DFT results

[DFT-PBEsol] hexagonal ReB2 [P6_3/mmc, no. 194], -0.5% uniaxial strain along [0001]: average transverse strain = 0.073 %
[DFT-PBEsol] tetragonal MgF2, +1% uniaxial strain along [001]: average transverse strain = -0.281 %
[DFT-PBEsol] NiAs-type CuSn, -1% uniaxial strain along [0001]: average transverse strain = 0.255 %
[DFT-PBEsol] AlB2-type HfB2 [P6/mmm], -2.4% uniaxial strain along [0001]: average transverse strain = 0.489 %
[DFT-PBEsol] TiSiC2 [P3m1, no. 156], -2% uniaxial strain along [0001]: average transverse strain = 0.575 %
[DFT-PBEsol] ordered Mg0.5Cd0.5S [P3m1, no. 156], +1.5% uniaxial strain along [0001]: average transverse strain = -0.476 %
[DFT-PBEsol] LiKTe [P4/nmm, no. 129], -1% uniaxial strain along [001]: average transverse strain = 0.294 %
[DFT-PBEsol] rutile SnO2 [P4_2/mnm, no. 136], +3% uniaxial strain along [001]: average transverse strain = -1.077 %
[DFT-PBEsol] Zn2MgO3 [I4/mmm, no. 139], -0.75% uniaxial strain along [001] (remark: doubtful): average transverse strain = 0.263 %
[DFT (LDA)] wurtzite CdSe, +3% uniaxial strain along [11-20]: average transverse strain = -1.134 %
[DFT-PBE] InBN2 [P-4m2, no. 115], +0.5% uniaxial strain along [110]: average transverse strain = -0.154 %
[DFT-PBEsol] wurtzite AlN, +2.4% uniaxial strain along [1-100]: average transverse strain = -0.600 %